monoclinic Hg3HfS2Cl6 (P2_1/c, monoclinic) by r2SCAN+rVV10 => Hf quadrupolar asymmetry parameter η_Q 0.34, principal component of the electric field gradient at the sulfur site -8.60 ×10²¹ V/m², S quadrupolar asymmetry parameter η_Q 0.15
tetragonal barium nickel ruthenium arsenide (BaNiRuAs2) (I-4m2, tetragonal) by r2SCAN => Ru quadrupolar asymmetry parameter η_Q 0.00, Ru quadrupolar coupling constant C_Q (absolute value) 16.7 MHz, highest pure quadrupole resonance frequency of ruthenium 5.02 MHz, principal component of the electric field gradient at the arsenic site 3.95 ×10²¹ V/m², As quadrupolar asymmetry parameter η_Q 0.22, As quadrupolar coupling constant C_Q (absolute value) 29.7 MHz
Sr4MnFe3O12 (Im-3m) by r2SCAN+U => Fe quadrupolar asymmetry parameter η_Q 0.00
orthorhombic ordered Ba0.25Sr0.5Ca0.25 (Pmm2, orthorhombic) by r2SCAN => Ba quadrupolar asymmetry parameter η_Q 0.55, Ca quadrupolar asymmetry parameter η_Q 0.17
cubic sodium cerium fluoride (Na3CeF8) (Pm-3m, cubic) by r2SCAN => F quadrupolar asymmetry parameter η_Q 0.00
rhombohedral lithium barium copper phosphide (Li2BaCu2P2) (R-3m, rhombohedral) by r2SCAN => Cu quadrupolar asymmetry parameter η_Q 0.00, Cu quadrupolar coupling constant C_Q (absolute value) 51.1 MHz, highest pure quadrupole resonance frequency of copper 25.6 MHz, principal component of the electric field gradient at the phosphorus site -2.00 ×10²¹ V/m², P quadrupolar asymmetry parameter η_Q 0.00
Mn2CoPt9 (P4/mmm) by r2SCAN => Co quadrupolar asymmetry parameter η_Q 0.00
rhombohedral platinum gold boride (Pt3AuB) (R-3m, rhombohedral) by r2SCAN => B quadrupolar asymmetry parameter η_Q 0.00
Sr5Au2Ga (I4/mcm) by r2SCAN => Ga quadrupolar asymmetry parameter η_Q 0.00
Ti2CoNiPt2Zn2 (P-4m2) by r2SCAN => Zn quadrupolar asymmetry parameter η_Q 0.64, Zn quadrupolar coupling constant C_Q (absolute value) 0.380 MHz, highest pure quadrupole resonance frequency of zinc 0.107 MHz